Computed values

## orthorhombic Ba₂ZnSb₂ (Ibam), antisite antimony on the zinc sublattice (SbZn)
r2SCAN+rVV10 with HSE06 band edges results
remark: further charges may be stable
ZPL (e⁻ capture at q = +1): 0.51 eV
relaxation energy E_rel (electron capture, initial charge +1): 0.63 eV

## amorphous Te₇₅Ge₁₈P₇
r2SCAN+rVV10 results
remark: a learned potential made the glass; this method failed its lab check; its conductivities tend to be low
Allen–Feldman (AF) thermal conductivity at room temperature: 0.127 W/(m K)
thermal diffusivity coefficient at room temperature: 0.109 mm²/s

## tetragonal CuAu₃Ga₂Al₂Te₈ (P4̄), temperature: 900, bands: hse06, carriers: holes, doping: 19
AMSET without the carriers' screening of phonons (r2SCAN's bands fitted to HSE06's, with spin-orbit coupling) results
S (AMSET, p = 10¹⁹ cm⁻³, T = 900 K): 399 uV/K
(S²σ)_max for hole doping (AMSET, T = 900 K): 18.3 μW/(cm K²)
(S²σ)_max for hole doping along the highest-PF axis (AMSET, T = 900 K): 20.6 μW/(cm K²)
AMSET peak σS² along the most favorable axis divided by σS² along the least favorable axis at equal p-type doping and 900 K: 1.5
figure of merit zT at 900 K and optimal hole doping, using an assumed value of κ_l: 1.02

## tetragonal Ta₉O₂₁(PO₄) (I4̄)
r2SCAN results
remark: without LO-TO splitting
highest-frequency Γ mode without LO–TO splitting: 1094 cm-1

## monoclinic gallium(III) telluride (Ga₂Te₃) (Cc), vacancy on the tellurium sublattice (VTe), site 4a at 0.13 0.42 0.36, in the growth that favours it most
r2SCAN+rVV10 with HSE06 band edges results
formation energy ΔE_f with the Fermi level at the center of the bandgap: 1.19 eV

## rhombohedral Ni₂Fe₃Ti(PO₄)₆ (R3)
HSE06 results
computed E_g (one spin channel): 3.65 eV

## Sr4PCl5 (Immm)
r2SCAN+rVV10 shifted to the HSE06 gap results
refractive index along the a axis at 589 nm: 2.04
refractive index along the b axis at 589 nm: 1.95
refractive index n in the crystallographic c direction at λ = 589 nm: 1.98

## monoclinic Th(AsO₄)Br (C2/m)
r2SCAN shifted to the HSE06 gap results
refractive index along the b axis at 589 nm: 1.83
refractive index n in the crystallographic c direction at λ = 589 nm: 1.94
RI (589 nm, ⊥ bc plane): 1.99

## ScMn2Al4 (I4/mmm)
r2SCAN results
magnetic moment per atom: 0.00 Bohr magnetons per atom

## monoclinic Mn₂FeSe₄ (C2/m)
r2SCAN results
plasma frequency: 2.51 eV
rms Fermi velocity ⟨v_F²⟩^(1/2): 4.07 ×10⁵ m/s
λ × ρ_0: 34.0 ×10⁻¹⁶ Ω m²
lowest Drude plasma frequency: 1.78 eV
ω_p,max: 2.85 eV
best-axis ρλ: 26.7 ×10⁻¹⁶ Ω m²

## Zr2RuPdSb2 (I-42d)
r2SCAN + spin-orbit coupling results
remark: The undoped crystal's own electrons and holes change the coefficient by 10 μV/K or more up to 10¹⁹ per cm³ at 900 K, and the second set's often at heavier doping and lower temperature too. Those values hang on the gap, and on giving electrons and holes the same relaxation time. HSE06 gives these bands a gap of 1.14 eV
equilibrium electron-hole pair density of the undoped crystal at 600 K: 2e+16 cm⁻³
equilibrium electron-hole pair density of the undoped crystal at 900 K: 9.3e+17 cm⁻³

## orthorhombic Nb₂Mo₄Si₅ (Ibam)
r2SCAN results
plasma frequency: 2.74 eV
rms Fermi velocity ⟨v_F²⟩^(1/2): 2.67 ×10⁵ m/s
λ × ρ_0: 18.9 ×10⁻¹⁶ Ω m²
lowest Drude plasma frequency: 1.83 eV
ω_p,max: 3.49 eV
best-axis ρλ: 12.7 ×10⁻¹⁶ Ω m²

## monoclinic Ag₃Mg₂SnS₆ (C2/m)
r2SCAN results
reflectance at a wavelength of 450 nm: 24 %
reflectance at a wavelength of 550 nm: 24 %
reflectance at a wavelength of 633 nm: 21 %
reflectance at a wavelength of 650 nm: 21 %

## rhombohedral Ag₃NpBr₈ (R3̄m)
r2SCAN+rVV10 results
computed E_g (insulating spin channel): 1.70 eV

## orthorhombic LaB₂O₄F (Pbca)
r2SCAN results
one-dimensional rms displacement of La atoms at 0 K: 0.034 Å
one-dimensional rms displacement of B atoms at 0 K: 0.055 Å
one-dimensional rms displacement of O atoms at 0 K: 0.063 Å
one-dimensional rms displacement of F atoms at 0 K: 0.067 Å

## tetragonal Ce₂SbO₂ (I4/mmm)
r2SCAN results
average net Bader charge per Ce atom: 1.98 e
average net Bader charge per Sb atom: -1.35 e
average net Bader charge per O atom: -1.31 e